a dielectric-dependent hybrid + spin-orbit coupling run on interface of YInO₃ with LaLu₀.₅Sc₀.₅O₃ grown on KNbO₃(001) finished: calculated band gap of YInO₃ = 4.822 eV, calculated band gap of LaLu0.5Sc0.5O3 = 6.335 eV